Q: What does r²SCAN+U give for monoclinic Na3TiV3O8 [C2/m, no. 12]?
A: The minimum titanium–oxygen bond distance d_min is 1.96 Å, the minimum vanadium–oxygen bond distance d_min is 2.01 Å and the minimum sodium–oxygen bond distance d_min is 2.36 Å.

Q: What does r2SCAN meta-GGA give for orthorhombic La2Pd4In5 [Fmmm, no. 69]?
A: The formation energy per atom is -0.68 eV/atom.